Ba3AgCdS3F3 in #59; DFT (r2SCAN); unit cell volume (Z = 2): 495.4 Å³; volume per atom: 22.52 Å³